Simulation summary

Calculations on Ti3Ta2Nb2 in C2/m with r2SCAN yield a plasma frequency ω_p of 3.89 eV, an rms Fermi velocity ⟨v_F²⟩^(1/2) of 2.91 ×10⁵ m/s, a resistivity–mean free path product (ρλ) of 10.2 ×10⁻¹⁶ Ω m², a minimum unscreened plasma frequency of 3.01 eV, a ħω_p (max) of 5.01 eV and a ρ × λ (best axis) of 6.33 ×10⁻¹⁶ Ω m².
Calculations on TaFe2Pd in P4/mmm with r2SCAN yield a plasma frequency ω_p of 4.07 eV, an rms Fermi velocity ⟨v_F²⟩^(1/2) of 4.37 ×10⁵ m/s, a resistivity–mean free path product (ρλ) of 14.1 ×10⁻¹⁶ Ω m², a minimum unscreened plasma frequency of 4.06 eV, a ħω_p (max) of 4.09 eV and a ρ × λ (best axis) of 12.9 ×10⁻¹⁶ Ω m².
With r2SCAN, we obtain for Sn2PtRhMg4 in P-6m2 a plasma frequency ω_p of 4.68 eV, an rms Fermi velocity ⟨v_F²⟩^(1/2) of 9.86 ×10⁵ m/s, a resistivity–mean free path product (ρλ) of 22.7 ×10⁻¹⁶ Ω m², a minimum unscreened plasma frequency of 1.32 eV, a ħω_p (max) of 5.66 eV and a ρ × λ (best axis) of 15.7 ×10⁻¹⁶ Ω m².
With r2SCAN, we obtain for InPtMg5 in P4/mmm a plasma frequency ω_p of 6.02 eV, an rms Fermi velocity ⟨v_F²⟩^(1/2) of 9.29 ×10⁵ m/s, a resistivity–mean free path product (ρλ) of 13.2 ×10⁻¹⁶ Ω m², a minimum unscreened plasma frequency of 5.61 eV, a ħω_p (max) of 6.22 eV and a ρ × λ (best axis) of 12.4 ×10⁻¹⁶ Ω m².
With r²SCAN+U, we obtain for Cu3ZnNi4O12 in Im-3 a plasma frequency ω_p of 2.54 eV, an rms Fermi velocity ⟨v_F²⟩^(1/2) of 3.53 ×10⁵ m/s, a resistivity–mean free path product (ρλ) of 27.5 ×10⁻¹⁶ Ω m² and a current spin polarization of 100 %.
Calculations on GaZn2PdBa in Imm2 with r2SCAN yield a plasma frequency ω_p of 4.83 eV, an rms Fermi velocity ⟨v_F²⟩^(1/2) of 6.87 ×10⁵ m/s, a resistivity–mean free path product (ρλ) of 15.0 ×10⁻¹⁶ Ω m², a minimum unscreened plasma frequency of 4.10 eV, a ħω_p (max) of 5.18 eV and a ρ × λ (best axis) of 12.6 ×10⁻¹⁶ Ω m².
Calculations on AuPd3Zr8 in P4/mmm with r2SCAN yield a plasma frequency ω_p of 3.83 eV, an rms Fermi velocity ⟨v_F²⟩^(1/2) of 4.46 ×10⁵ m/s, a resistivity–mean free path product (ρλ) of 16.4 ×10⁻¹⁶ Ω m², a minimum unscreened plasma frequency of 2.94 eV, a ħω_p (max) of 4.21 eV and a ρ × λ (best axis) of 13.4 ×10⁻¹⁶ Ω m².
Calculations on RuLa3Ca in P1 with r2SCAN yield a plasma frequency ω_p of 1.56 eV, an rms Fermi velocity ⟨v_F²⟩^(1/2) of 1.87 ×10⁵ m/s, a resistivity–mean free path product (ρλ) of 41.3 ×10⁻¹⁶ Ω m², a minimum unscreened plasma frequency of 1.35 eV, a ħω_p (max) of 1.71 eV and a ρ × λ (best axis) of 34.4 ×10⁻¹⁶ Ω m².